Simulation summary

| Compound | Symmetry | System | Functional | Remark | Result |
|---|---|---|---|---|---|
| ordered Hf0.5Zr0.5Li | #99 | lattice parameters set to HfZrAg2 values | HSE06 | - | calculated band gap Eg 0.0 eV |
| AuTa2Se6 | C2/m | - | r2SCAN+rVV10 | - | interband contribution to ε2 at 0.5 eV 15; interband contribution to ε2 at 0.75 eV 12; interband contribution to ε2 at 1 eV 11; interband contribution to ε2 at 1.25 eV 7.3; interband contribution to ε2 at 1.5 eV 5.6; interband contribution to ε2 at 2 eV 8.3 |
| AgSn2 | #166 | - | LDA | - | lowest zone-center optical phonon frequency (negative if imaginary) 96.25 cm⁻¹ |
| TbCrB4 | #55 | - | r²SCAN | 4f levels left out | calculated band gap Eg 0.0 eV |
| Pd3CuSb | #11 | - | r²SCAN | - | bare plasma frequency ωpl 4.30 eV; rms Fermi velocity ⟨v_F²⟩^(1/2) 6.28 ×10⁵ m/s; resistivity–mean free path product (ρλ) 17.5 ×10⁻¹⁶ Ω m²; lowest free-carrier plasma energy 3.70 eV; largest principal plasma frequency 5.02 eV; resistivity–mean free path product along the best axis 13.2 ×10⁻¹⁶ Ω m² |
| (11-20)-oriented ordered CdS0.6Te0.4 surface | #160 | 8.6 Å thin film | LDA | - | surface ionization potential 5.8 eV |
| diamond cubic Si | Fd-3m | Au on Si's site next to interstitial Na | HSE06 | - | association energy for Au_{Si} (q = 0) + Na_{i} (q = +1) ⇌ (Au_{Si}-Na_{i}) (q = +1) (energy cost of separating the pair) 0.23 eV; association energy for Au_{Si} (q = -1) + Na_{i} (q = +1) ⇌ (Au_{Si}-Na_{i}) (q = 0) (energy cost of separating the pair) 0.64 eV; association energy for Au_{Si} (q = -1) + Na_{i} (q = +1) + e⁻ ⇌ (Au_{Si}-Na_{i}) (q = -1) (energy cost of separating the pair) 1.00 eV; association energy for Au_{Si} (q = -1) + Na_{i} (q = +1) + 2 e⁻ ⇌ (Au_{Si}-Na_{i}) (q = -2) (energy cost of separating the pair) 1.01 eV |
| monoclinic Cd(OH)2 | - | holes | HSE06 + spin-orbit coupling | - | max. power factor/τ (T = 300 K) 39 ×10¹⁰ W/(m K² s); max. power factor/τ (T = 600 K) 57 ×10¹⁰ W/(m K² s); max. power factor/τ (T = 900 K) 62 ×10¹⁰ W/(m K² s) |